Calculated properties

HfTi2N3 (Cmcm), (001) surface by r2SCAN => vacuum work function 2.47 eV
Au4MnTe4 (I-42m, no. 121) by PBEsol => magnetic moment per atom 0.43 μ_B/atom